Simulation summary

SevenNet-0 (machine-learned potential) predicts that In5Ga3 in C2/m (remark: doubtful) has a cell volume V of 398.0 Å³ and a number of formula units Z of 2. DFT (PBEsol) predicts that C2 Nb1 W2 Zr1 in Pm, #6 has a cell volume of 81.33 Å³, a number of atoms in the cell of 6 and a volume per atom of 13.55 Å³. r2SCAN meta-GGA predicts that H4 I1 In1 Na2 O4 in P4/nmm, #129 has a cell volume (Z = 2) of 343.3 Å³. r2SCAN meta-GGA gives As2 Cd1 K2 Mg1 in P-4m2, #115 a conventional cell volume of 162.5 Å³ and a number of atoms in the cell of 6. r2SCAN+rVV10 gives LiMnSb in P63mc a volume of the conventional unit cell (Z = 2) of 126.9 Å³. r2SCAN meta-GGA predicts that Cu3Hg2Ga3Ge4Te16 in P-4 has a cell volume V of 877.8 Å³, a number of atoms in the cell of 28 and a volume per atom of 31.35 Å³. PET-MAD-S 1.6 (machine-learned potential) predicts that Cu1 Li2 S2 Se2 Ta1 in Fmm2, #42 has a cell volume V (32 atoms) of 704.5 Å³ and a volume per atom of 22.02 Å³. SOGGA predicts that Sr3Au2Sn4 in C2/m has a unit cell volume of 494.2 Å³, a number of formula units Z of 2 and a volume per atom of 27.46 Å³. DFT (PBEsol) predicts that Pt2 Y3 Zn1 in P4/mmm, #123 has a volume of the unit cell (6 atoms) of 125.5 Å³ and a volume per atom of 20.91 Å³. r2SCAN+U gives F6 Mo1 Na1 Tl2 in Fm-3m, #225 a volume of the unit cell (Z = 4) of 639.2 Å³ and a volume per atom of 15.98 Å³. DFT (PBEsol) gives Co1 Cs1 S2 in Immm, #71 a unit cell volume of 412.8 Å³, a number of atoms in the cell of 16 and a volume per atom of 25.80 Å³. vdW-DF-cx gives Au2Ni3AgIn2 in C222 a unit-cell volume (Z = 2) of 244.6 Å³. DFT-LDA predicts that Hf2 S1 in P63/mmc, #194 has a unit-cell volume (6 atoms) of 109.4 Å³. r2SCAN meta-GGA gives Ra1 Sr1 in Pm-3m, #221 a unit cell volume (Z = 1) of 129.2 Å³. r2SCAN meta-GGA predicts that As2 Be1 Mg1 in C2/m, #12 has a volume of the conventional unit cell (Z = 4) of 289.4 Å³ and a volume per atom of 18.09 Å³. DFT-LDA gives Ca1 F2 in P-62m, #189 a conventional cell volume of 102.3 Å³ and a number of formula units Z of 3. MACE-MPA-0 (machine-learned potential) gives YIn2GaSb4 in Pmm2 a cell volume V (8 atoms) of 219.9 Å³ and a volume per atom of 27.48 Å³. DFT (PBE) gives Al5 Co1 Ti1 W1 in P4/mmm, #123 a unit cell volume (8 atoms) of 117.7 Å³. r2SCAN+rVV10 gives B2 Mg3 O6 in R-3c, #167 a volume of the unit cell (hexagonal axes, 66 atoms) of 601.9 Å³. r2SCAN meta-GGA predicts that B6 Ba2 Cd1 O12 in R-3, #148 has a cell volume (hexagonal axes, 63 atoms) of 766.7 Å³. DFT (PBE) predicts that Cd2HgZnTe4 in C2 has a unit cell volume of 553.0 Å³ and a number of atoms in the cell of 16. r2SCAN meta-GGA gives BeZn2S2Se in P3m1 a volume of the unit cell (6 atoms) of 113.3 Å³ and a volume per atom of 18.88 Å³. r2SCAN+rVV10 predicts that H4 La1 Ru1 in Ama2, #40 has a unit-cell volume of 245.0 Å³ and a number of formula units Z of 4. r2SCAN+D3 gives orthorhombic FeSe2 a unit cell volume of 97.14 Å³ and a number of atoms in the cell of 6. r2SCAN meta-GGA gives C2 Pd1 Rb2 in P-3m1, #164 a unit cell volume of 132.3 Å³ and a number of atoms in the cell of 5. DFT (PBEsol) predicts that NbRu3RhAl3 in Amm2 has a cell volume (Z = 2) of 220.2 Å³ and a volume per atom of 13.76 Å³. r2SCAN meta-GGA predicts that Co4 Fe3 Si1 in I41/amd, #141 has a cell volume V (Z = 4) of 358.6 Å³. r2SCAN+rVV10 gives Ba2 Sn1 Te5 in Cm, #8 a unit cell volume of 608.0 Å³, a number of atoms in the cell of 16 and a volume per atom of 38.00 Å³. r2SCAN meta-GGA gives Br1 Cl1 Cs2 O6 U2 in Pm, #6 a volume of the unit cell of 285.7 Å³, a number of atoms in the cell of 12 and a volume per atom of 23.81 Å³. r2SCAN meta-GGA gives Sc4GaBiN in Cmcm a cell volume V of 557.2 Å³ and a number of formula units Z of 4. r2SCAN meta-GGA predicts that TmRu2Si2 in I4/mmm has a conventional cell volume of 162.1 Å³ and a number of atoms in the cell of 10. r2SCAN meta-GGA gives scheelite-type ThGeO4 a unit cell volume of 306.5 Å³ and a number of formula units Z of 4.